Yb₂Co₃O₈ (space group C2, No. 5) was studied in r2SCAN+U, where its atomic volume equals 11 Å3/atom. Within hybrid DFT (HSE06), La2Rh4GaAl3 (space group P-4m2) is found to have an atomic volume of 19 Å3/atom. Within EAM (force field), Co₂Ni₃Pt₅Cu₆ (space group P1, No. 1) (ordering with P1 symmetry, 47% of pairs unlike) is found to have an atomic volume of 12 Å3/atom. Within DFT (PBEsol), BaSrCdAs₂ (space group Cmc2₁, No. 36) is found to have an atomic volume of 29 Å3/atom.